First-principles data

At the HSE06 level, Fe2CuPdTe8 [C2/m, monoclinic] (remark: doubtful: the run may have ended in a false, metastable or unconverged electronic or spin state) shows a largest spin moment on one atom of 0.116 μB. According to r²SCAN, H4FeO2Cl2 [C2/m, monoclinic] (+1.5% uniaxial strain along [001]) (remark: doubtful: the run may have ended in a false, metastable or unconverged electronic or spin state) has a largest spin moment on one atom of 3.656 μB, an energy relative to the unstrained cell of 18.99 meV/atom and a uniaxial stress, positive in tension of 1.651 GPa.